Computed values

Calculations on tetragonal Ti₅RuRh₄ (No. 123) with DFT (r2SCAN) yield a states at the Fermi level of 0.98 per eV per atom.

Calculations on hexagonal TbPtP (No. 187) with DFT (r2SCAN) yield a states at the Fermi level of 0.37 per eV per atom.

Calculations on rhombohedral Na₃RhPu₃S₈ (No. 166) with DFT (r2SCAN) yield a states at the Fermi level of 0.50 per eV per atom.

Calculations on rhombohedral Hf₃Nb₃Sn₂ (No. 155) with DFT (r2SCAN) yield a states at the Fermi level of 1.26 per eV per atom.

With DFT (r2SCAN), we obtain for CaRuO3 (R-3c) a states at the Fermi level of 0.33 per eV per atom.

With DFT (r2SCAN), we obtain for MoZnAl2 (I4/mmm) a states at the Fermi level of 0.070 per eV per atom.

With DFT (r2SCAN), we obtain for rhombohedral Zr₃VSe₆ (No. 148) a states at the Fermi level of 0.40 per eV per atom.

With DFT (r2SCAN), we obtain for tetragonal BaAuAl (No. 129) a states at the Fermi level of 0.56 per eV per atom.